crystal & space group & functional & remark & result \\
\hline
Mg2STe & P3m1 & PET-OMat-S (machine-learned potential) & - & unit cell volume (4 atoms) 113.3 Å³; volume per atom 28.34 Å³ \\
SiB$_{3}$N$_{3}$H$_{4}$ & C2, monoclinic & r²SCAN+rVV10 & - & unit cell volume (22 atoms) 243.3 Å³ \\
InGaAl2SbAs3 & Cm & DFT (r2SCAN) & - & unit cell volume (16 atoms) 410.8 Å³ \\
Hf$_{2}$SnO$_{6}$ & P$\bar{3}$m1, trigonal & DFT-PBEsol & - & unit cell volume (Z = 1) 97.13 Å³ \\
Cs$_{2}$ClF & P4/mmm, tetragonal & DFT (r2SCAN) & - & unit cell volume 146.3 Å³; number of atoms in the cell 4; volume per atom 36.59 Å³ \\
Ba$_{2}$SrO$_{3}$ & Immm, orthorhombic & DFT (r2SCAN) & - & unit cell volume 238.8 Å³; number of atoms in the cell 12; volume per atom 19.90 Å³ \\
HfWN$_{2}$ & P$\bar{6}$m2, hexagonal & optB88-vdW & - & unit cell volume (4 atoms) 43.63 Å³ \\
ordered Ti$_{0.5}$Zr$_{0.5}$N & P$\bar{6}$m2, hexagonal & MACE-MPA-0 (machine-learned potential) & - & unit cell volume 43.33 Å³; number of atoms in the cell 4 \\
PuIrIn5 & P4/mmm & DFT (r2SCAN) & - & unit cell volume (7 atoms) 162.5 Å³ \\
ordered W$_{0.5}$Mo$_{0.5}$Se$_{2}$ & P$\bar{6}$m2, hexagonal & DFT (LDA) & - & unit cell volume (6 atoms) 116.3 Å³ \\
Pb$_{3}$SSe$_{2}$ & Immm, orthorhombic & DFT-PBE & - & unit cell volume (Z = 2) 348.8 Å³ \\
Hg6Se4TeS & Cm & DFT-PBEsol & - & unit cell volume 698.7 Å³; number of atoms in the cell 24; volume per atom 29.11 Å³ \\
NiZr$_{2}$S$_{4}$ & P$\bar{3}$m1, trigonal & r²SCAN+rVV10 & - & unit cell volume 266.8 Å³; number of formula units Z 2 \\
sodium antimonite & C2/c, monoclinic & DFT (r2SCAN) & - & unit cell volume (Z = 4) 244.6 Å³ \\
Hf2TaFe & Fmmm & DFT-PBEsol & doubtful: it relaxed to a cell whose proportions differ from the given one's by over 8% & unit cell volume (32 atoms) 550.4 Å³ \\
L12 PdCu$_{3}$ & Pm$\bar{3}$m, cubic & DFT (r2SCAN) & - & unit cell volume 49.56 Å³; number of atoms in the cell 4 \\
FeB-type MnB & Pnma & PBE+D3 & - & unit cell volume (Z = 4) 65.04 Å³ \\
Cu2ZnGeSe4 & I-4 & PBE0 & - & unit cell volume 353.4 Å³; number of atoms in the cell 16 \\
Cu$_{2}$HgTiS$_{4}$ & I$\bar{4}$2m, tetragonal & B1WC & - & unit cell volume (16 atoms) 313.5 Å³ \\
CsScH3 & P63/mmc & r²SCAN+rVV10 & - & unit cell volume (10 atoms) 205.7 Å³ \\
AlIn3N4 & Cm & DFT-PBE & - & unit cell volume 237.0 Å³; number of formula units Z 2 \\
LiCa$_{2}$YO$_{4}$ & I4$_{1}$/amd, tetragonal & DFT (r2SCAN) & - & unit cell volume 1684 Å³; number of atoms in the cell 128 \\
ScAl2Si & I4/mmm & SevenNet-l3i5 (machine-learned potential) & - & unit cell volume (Z = 2) 134.0 Å³ \\
GaBNP & P3m1, trigonal & r²SCAN+D3(BJ) & - & unit cell volume 47.29 Å³; number of atoms in the cell 4 \\